First-principles data

| compound | space group | theory | remark | net magnetic moment per f.u. [μ_B] |
|---|---|---|---|---|
| FeMn$_{2}$C | P2$_{1}$/c, No. 14 | DFT (r2SCAN) | - | 2.03 |
| Co3Ga2Sn2 | C2/m | hybrid DFT (HSE06) | another spin order may be lower | 2.62 |
| YClF$_{2}$ | Cmcm, No. 63 | HSE06+D3 | - | 0.00 |
| Hf6TiMnPd4 | I4mm | DFT (PBEsol) | not the ground state | 2.56 |
| Na3AgSe2 | P-4m2 | hybrid DFT (HSE06) | - | 0.00 |
| Bi2TiFeO6 | Amm2 | LAK | another spin order may be lower | 4.0 |
| Ga$_{7}$InCu$_{8}$O$_{16}$ | C2/m, No. 12 | r2SCANh | - | 0.00 |
| FeNaS$_{2}$ | C2/m, No. 12 | r2SCAN+rVV10 | - | 0.00 |